First-principles data

We ran r2SCAN+rVV10 on cubic AsK3S3 (#198) and found that its heat capacity Cv at 50 K is 65.1 J/(mol K), its heat capacity Cv at 100 K is 116.9 J/(mol K), its heat capacity Cv at 200 K is 153.3 J/(mol K), its heat capacity Cv at 298 K is 164.5 J/(mol K), its heat capacity Cv at 600 K is 172.2 J/(mol K) and its heat capacity Cv at 1000 K is 173.6 J/(mol K).

We ran r2SCAN on EuRu2As2 (I4/mmm) and found that its heat capacity Cv at 50 K is 40.0 J/(mol K), its heat capacity Cv at 100 K is 79.0 J/(mol K), its heat capacity Cv at 200 K is 109.0 J/(mol K), its heat capacity Cv at 298 K is 117.0 J/(mol K), its heat capacity Cv at 600 K is 122.5 J/(mol K) and its heat capacity Cv at 1000 K is 124.0 J/(mol K).

When triclinic BHO9P2RbSc (#2) is calculated with r2SCAN, the heat capacity Cv at 50 K is 39 J/(mol K), the heat capacity Cv at 100 K is 92 J/(mol K), the heat capacity Cv at 200 K is 172 J/(mol K), the heat capacity Cv at 298 K is 226 J/(mol K), the heat capacity Cv at 600 K is 309 J/(mol K) and the heat capacity Cv at 1000 K is 344 J/(mol K).

When rhombohedral C3Cr2N6 (#167) is calculated with r2SCAN, the heat capacity Cv at 50 K is 13 J/(mol K), the heat capacity Cv at 100 K is 53 J/(mol K), the heat capacity Cv at 200 K is 126 J/(mol K), the heat capacity Cv at 298 K is 168 J/(mol K), the heat capacity Cv at 600 K is 222 J/(mol K) and the heat capacity Cv at 1000 K is 249 J/(mol K).